First-principles data

Q: What does r2SCAN meta-GGA give for CaAu6In5 (C2/m)?
A: The density of states at the Fermi level with spin-orbit coupling is 0.39 per eV per atom.

Q: What does r²SCAN with spin–orbit coupling give for free carriers (electrons) in cubic Ca₃Pb (#221) (remark: The undoped crystal's own electrons and holes change the coefficient by 10 μV/K or more up to 10²⁰ per cm³ at 300 K, up to 10²⁰ at 600 K and up to 10²⁰ at 900 K, and the second set's often at heavier doping and lower temperature too. Those values hang on the overlap, and on giving electrons and holes the same relaxation time. r2SCAN can close a real gap. HSE06 gives these bands no gap)?
A: The maximum PF/τ at room temperature is 2.8 ×10¹⁰ W/(m K² s), the maximum PF/τ at 600 K is 10 ×10¹⁰ W/(m K² s) and the maximum PF/τ at 900 K is 22 ×10¹⁰ W/(m K² s).